* B20 ruthenium monosilicide: vdW-DF-C09 volume of the conventional unit cell (Z = 4) 105.1 Å³
* tin lead silicide Sn₂Pb₁₁Si (R3m): DFT-PBEsol volume of the unit cell (hexagonal axes, 42 atoms) 1618 Å³